First-principles data

- SnTe(110) [Fm-3m]/MoO3(100) [Pnma] heterojunction: r2SCAN+rVV10 with HSE06 band edges barrier height for holes going from SnTe to MoO3 3.31 eV, barrier height for electrons going from MoO3 to SnTe 0.366 eV